First-principles data

MgB2C2 [Cmce] by HSE06+SOC -> undoped conductivity over relaxation time (a, 900 K) 0.00028 ×10¹⁸ per Ω m s, undoped conductivity over relaxation time (b, 900 K) 0.00027 ×10¹⁸ per Ω m s, undoped conductivity over relaxation time (c, 900 K) 0.00012 ×10¹⁸ per Ω m s